With a constant relaxation time in r2SCAN with spin-orbit coupling, we obtain for HfTeS [P2/m] (temperature: 600, doping: 20) an n-type Seebeck coefficient S (CRTA, n = 10²⁰ cm⁻³, T = 600 K) of -38 μV K⁻¹ and a p-type Seebeck coefficient S (CRTA, p = 10²⁰ cm⁻³, T = 600 K) of 13 μV K⁻¹.